DFT results

[HSE06] VP2O7(10-1) (P21), O (out of 3 O) termination above O, P2O, 2 O (out of 3 O) and O, from the bulk band edges: surface electron affinity = 8.46 eV
[r2SCAN+rVV10 shifted to the HSE06 gap] Na2Pb3PuS6 (C2/m): computed onset above band gap = 0.21 eV, onset of direct absorption at 10 per μm = 2.03 eV, direct absorption at 589 nm = 11 per μm, efficiency of an ideal solar cell 0.5 μm thick by direct absorption = 26.7 %
[r2SCAN] RhSn2 (I4/mcm), T = 600 K (remark: metallic, and in good metals electrons carry most of the heat; by r2SCAN, their part is 39 W/(m K) at 300 K; the lattice part leaves out scattering by electrons, so may be too high): lattice thermal conductivity within one 100 nm grain (a) = 1.0 W/(m K), lattice thermal conductivity within one 100 nm grain (b) = 1.0 W/(m K), lattice thermal conductivity within one 100 nm grain (c) = 1.1 W/(m K)
[r2SCAN+rVV10] CaSnTe2 (P4/nmm), (112) surface: surface energy = 0.42 J/m2
[r2SCAN+rVV10] Ba8Rh2Pt (C2/m): field gradient Vzz (Rh) = 5.05 ×10²¹ V/m², field gradient's asymmetry (Rh) = 0.42
[r2SCAN] La10Si8O3 (P6/mmm): interband ε2 (3 eV) = 12, interband ε2 (5 eV) = 9.6
[r2SCAN+U] Ba6Ni5O15(01-12) (R32), O (out of BaO) termination above O, Ni, O, 2 Ba (out of Ba2O) and 2 O, from the bulk band edges: surface electron affinity = 3.57 eV
[r2SCAN with HSE06 band edges] Ba5SrO6 (C2/m), F_O, 8j site at (0.24, 0.34, 0.74) (remark: further charges may be stable): transition level above valence band (+1/0) = 3.48 eV, transition level below conduction band (+1/0) = 0.00 eV
[PBEsol] ScNbC2 (R-3m): density = 5.86 g/cm³, states at Fermi level = 0.15 per eV per atom
[r2SCAN] TaV14Mo (Cmmm): nearest neighbours (V–V) = 2.53 Å, nearest neighbours (Ta–V) = 2.64 Å, nearest neighbours (V–Mo) = 2.64 Å
[r2SCAN] CuCNSe (R3m): volume = 19.5 Å³/atom
[r2SCAN] Ca3Sn2O7 (Cmc21): mean phonon frequency (Ca) = 223 cm-1, mean phonon frequency (Sn) = 216 cm-1, mean phonon frequency (O) = 409 cm-1
[r2SCAN] SrZnIn (Pnma): unscreened plasma energy of free electrons = 3.53 eV, least unscreened plasma energy over polarisations = 2.89 eV, lowest plasmon = 10.92 eV, plasmonic quality −ε1/ε2 at 633 nm = 0.15, sunlight absorbed by an opaque piece = 42 %, daylight through a 10 nm film = 23 %
[r2SCAN] Ti3NbZn4 (Pmmm): plasma frequency = 2.27 eV, rms Fermi velocity = 2.55 ×10⁵ m/s, resistivity times mean free path = 25.5 ×10⁻¹⁶ Ω m², lowest plasma frequency = 1.66 eV, highest plasma frequency = 3.15 eV, resistivity times mean free path along best axis = 14.1 ×10⁻¹⁶ Ω m²
[r2SCAN+rVV10 with HSE06 band edges] R-3m Pt3Te4(0001) on I41/amd YVO4(100) (remark: this method failed a lab check: a barrier's change between two metals on one substrate): electron barrier = 0.63 eV, hole barrier = 3.82 eV
[r2SCAN] Na2Mn2TaSe6 (C2/m): mean Bader basin volume (Na) = 9.7 Å³, mean Bader basin volume (Mn) = 11.8 Å³, mean Bader basin volume (Ta) = 13.2 Å³, mean Bader basin volume (Se) = 33.6 Å³
[r2SCAN+rVV10 shifted to the HSE06 gap] K3NdSm2S6 (C2/m): refractive index at long wavelengths = 2.17, electronic permittivity = 4.71, refractive index at 589 nm = 2.28, birefringence at long wavelengths = 0.116, birefringence at 589 nm = 0.147, Abbe number = 14
[HSE06] 2H-AlN, nearest-neighbor B_Al–Mg_Al pair: transition level above valence band (+1/0) = 0.23 eV, transition level below conduction band (+1/0) = 5.37 eV, transition level above valence band (0/-1) = 1.37 eV, transition level below conduction band (0/-1) = 4.23 eV
[r2SCAN] ZrAgZn2 (P4/mmm), Cu_Zn, substitution level 1/16: substitution energy = 0.43 eV
[r2SCAN] Nb2Zn3Al3 (Pmmm): interband ε2 (3 eV) = 14, interband ε2 (5 eV) = 14
[r2SCAN] ScHf5 (P-62m): permittivity at 633 nm (ε1) = 7.4, permittivity at 633 nm (ε2) = 21
[r2SCAN+U+rVV10 shifted to the HSE06 gap] Tl2Mn3Cl8 (C2/m): onset of direct absorption at 1 per μm = 4.90 eV, computed onset above band gap = 0.14 eV, onset of direct absorption at 10 per μm = 5.19 eV, direct absorption at 589 nm = 0.00 per μm, efficiency of an ideal solar cell 0.5 μm thick by direct absorption = 0.0 %
[r2SCAN+D4] MoO2I2(100) (C2/c): work function = 5.33 eV
[r2SCAN+rVV10 with HSE06 band edges] tetragonal Si3Ge(112) [diamond structure (110)]/tetragonal Ga2AsP(112) [zincblende (110)] interface (remark: not checked against measurements): valence offset (film less substrate) = 0.26 eV, conduction offset (film less substrate) = -0.68 eV
[r2SCAN+rVV10] Pm-3m TmTl(111) on P21/c La2Si2O7(001): shortest distance across = 2.23 Å, interface dipole = 1.36 eV
[r2SCAN] Ba2WO3F4 (Cc): bulk modulus = 65 GPa
[r2SCAN+D4] VSe2I2 (C2/m): barrier to sliding = 0.73 meV/Å²
[r2SCAN] Ba2MgAg4Ge3 (P-4m2): computed band gap = 0.00 eV
[r2SCAN] Dy2ZnGa2O7(010) (Pnnm), on: cation (remark: with the H2O split): adsorption energy of H2O on a metal or metalloid ion = -0.87 eV, adsorption energy of H2O on a metal or metalloid ion less that of NH3 = -0.09 eV
[PBEsol] TaNiSi3 (Cmmm), with the lattice vectors of HfNiSi3: computed band gap = 0.00 eV
[r2SCAN+rVV10] Na(110) on LiTaO3(10−10) (lithium niobate structure): spacing = 1.16 Å
[r2SCAN+rVV10] Cs2NaCmBr6 (Fm-3m): mean Bader basin volume (Cs) = 41.7 Å³, mean Bader basin volume (Na) = 8.8 Å³, mean Bader basin volume (Cm) = 19.5 Å³, mean Bader basin volume (Br) = 41.6 Å³